Simulation summary

[r2SCAN+rVV10] Na2PuZr2Se6 [C2/m, monoclinic]: principal component of the electric field gradient at the sodium site = -0.17 ×10²¹ V/m², electric field gradient asymmetry η at the sodium nucleus = 0.55, size of the Na NMR quadrupolar coupling C_Q = 0.430 MHz, Na NQR frequency ν_NQR (highest line) = 0.226 MHz, principal component of the electric field gradient at the zirconium site = -1.59 ×10²¹ V/m², electric field gradient asymmetry η at the zirconium nucleus = 0.64
[r2SCAN meta-GGA] LiMn6P4 [P-6m2]: E_form = -0.57 eV per atom
[r2SCAN+rVV10] a-Al2O3-La2O3-Y2O3 (molar ratio 66:22:12) (remark: a learned potential made the glass): volumetric mass density = 4.22 g cm⁻³
[r2SCAN meta-GGA] 3C-SiC [F-43m], B on C's site: E(+1/0) - E_VBM = -0.01 eV, E(0/−1) - E_VBM = 0.41 eV; vs lab value: SiC (3C, F-43m): defect level above the valence band = 0.3 eV (for B, acceptor, shallow boron level)
[r2SCAN meta-GGA] AgBi2PdO6 [R3, rhombohedral]: per-atom electron population of the occupied Pd(4d) states = 7.9, Pd 4d-band center vs. E_F (occupied states) = -4.31 eV, per-atom electron population of the occupied O(2p) states = 4.9, O 2p-band center vs. E_F (occupied states) = -3.61 eV
[r2SCAN meta-GGA] VPd6Sb [P4/mmm, tetragonal]: total magnetic moment per atom = 0.00 Bohr magnetons per atom
[r2SCAN meta-GGA] Sc5CoNi2In2 [P4/mbm, tetragonal]: V/N = 18.7 Å3/atom
[r2SCAN+rVV10] Rb3Ca2I2Cl5 [I4/mmm, tetragonal]: d_NN(Ca–Cl) = 2.67 Å, d_NN(Ca–I) = 3.08 Å, d_NN(Rb–Cl) = 3.59 Å
[PBEsol+D3(BJ)] MgGa2Te4 [I-4, tetragonal], substitutional Sb on the Te site, 1 out of 20: calculated maximum gap around the Fermi energy = 1.164 eV, calculated HOMO-LUMO energy gap ΔE_HL = 0.000 eV
[DFT-LDA] InBNAs [R3m, rhombohedral]: calculated band gap = 0.00 eV
[r2SCAN with HSE06 band edges] ordered inverse spinel Zn2TiO4, Zn self-interstitial (remark: further charges may be stable): E(+2/+1) - E_VBM = 3.45 eV, E_CBM - E(+2/+1) = 0.71 eV
[r2SCAN meta-GGA] Y4Ga2C [I4/mmm, tetragonal]: DOS at the Fermi level = 0.082 per eV per atom